* Sr2CuO2Cl (space group #166): r2SCAN mean Bader charge (Sr) 1.59 e, mean Bader charge (Cu) 0.42 e, mean Bader charge (O) -1.38 e, mean Bader charge (Cl) -0.85 e
* RbNaReH9 (space group Pnma): r2SCAN mean Bader charge (Rb) 0.84 e, mean Bader charge (Na) 0.88 e, mean Bader charge (Re) 1.22 e, mean Bader charge (H) -0.33 e
* CaNb3S6 (space group #182): r2SCAN mean Bader charge (Ca) 1.54 e, mean Bader charge (Nb) 1.61 e, mean Bader charge (S) -1.06 e
* Ca2RhO4 (space group Cmmm): r2SCAN mean Bader charge (Ca) 1.57 e, mean Bader charge (Rh) 1.50 e, mean Bader charge (O) -1.16 e
* AgTeOF3 (space group #86): r2SCAN mean Bader charge (Ag) 0.81 e, mean Bader charge (Te) 2.61 e, mean Bader charge (O) -1.18 e, mean Bader charge (F) -0.75 e
* Co3Al9Si (space group #194): r2SCAN mean Bader charge (Co) -3.32 e, mean Bader charge (Al) 1.20 e, mean Bader charge (Si) -0.87 e
* ZrNb2B4 (space group #71): r2SCAN mean Bader charge (Zr) 1.68 e, mean Bader charge (Nb) 1.09 e, mean Bader charge (B) -0.97 e
* K3CuF6 (space group #14): r2SCAN mean Bader charge (K) 0.90 e, mean Bader charge (Cu) 1.75 e, mean Bader charge (F) -0.74 e
* Na2Ni5O10 (space group #2): r2SCAN+U mean Bader charge (Na) 0.90 e, mean Bader charge (Ni) 1.49 e, mean Bader charge (O) -0.93 e
* RbTlIn2Br4 (space group #10): r2SCAN+rVV10 mean Bader charge (Rb) 0.83 e, mean Bader charge (Tl) 0.66 e, mean Bader charge (In) 0.72 e, mean Bader charge (Br) -0.73 e
* ScRuPtGa (space group #216): r2SCAN mean Bader charge (Sc) 1.58 e, mean Bader charge (Ru) -0.69 e, mean Bader charge (Pt) -1.37 e, mean Bader charge (Ga) 0.48 e
* MnSbTe2I (space group C2/m): r2SCAN+rVV10 mean Bader charge (Mn) 1.06 e, mean Bader charge (Sb) 0.64 e, mean Bader charge (Te) -0.55 e, mean Bader charge (I) -0.59 e
* C10H8CdCl2N2 (space group #50): r2SCAN+rVV10 mean Bader charge (N) -1.33 e, mean Bader charge (H) 0.10 e, mean Bader charge (Cd) 1.23 e, mean Bader charge (C) 0.20 e, mean Bader charge (Cl) -0.69 e
* NbCoZn2 (space group #216): r2SCAN mean Bader charge (Nb) 0.91 e, mean Bader charge (Co) -0.67 e, mean Bader charge (Zn) -0.12 e
* Ba2ZrTaS6 (space group #14): r2SCAN mean Bader charge (Ba) 1.54 e, mean Bader charge (Zr) 2.10 e, mean Bader charge (Ta) 2.13 e, mean Bader charge (S) -1.22 e
* SrPtSb (space group #187): r2SCAN+rVV10 mean Bader charge (Sr) 1.46 e, mean Bader charge (Pt) -1.21 e, mean Bader charge (Sb) -0.24 e
* FrNaPbF6 (space group #149): r2SCAN mean Bader charge (Fr) 0.97 e, mean Bader charge (Na) 0.91 e, mean Bader charge (Pb) 2.48 e, mean Bader charge (F) -0.73 e
* Sr2Ni2As2N (space group #12): r2SCAN mean Bader charge (Sr) 1.42 e, mean Bader charge (Ni) 0.19 e, mean Bader charge (As) -0.91 e, mean Bader charge (N) -1.40 e
* Mg2FeMoO6 (space group #1): r2SCAN+U mean Bader charge (Mg) 1.76 e, mean Bader charge (Fe) 1.51 e, mean Bader charge (Mo) 2.89 e, mean Bader charge (O) -1.32 e
* HfZr3C2Se2 (space group #156): r2SCAN mean Bader charge (Hf) 1.84 e, mean Bader charge (Zr) 1.75 e, mean Bader charge (C) -2.24 e, mean Bader charge (Se) -1.31 e
* Ti3Pd (space group #223): r2SCAN mean Bader charge (Ti) 0.78 e, mean Bader charge (Pd) -2.33 e
* Ca2Rh5Ga2Sb (space group P4/mbm): r2SCAN mean Bader charge (Ca) 1.36 e, mean Bader charge (Rh) -0.71 e, mean Bader charge (Ga) 0.28 e, mean Bader charge (Sb) 0.29 e
* ordered W0.5Mo0.5 (space group #67): r2SCAN mean Bader charge (W) -0.05 e, mean Bader charge (Mo) 0.05 e
* Ti4AlSn (space group C2/m): r2SCAN mean Bader charge (Ti) 0.55 e, mean Bader charge (Al) -0.95 e, mean Bader charge (Sn) -1.26 e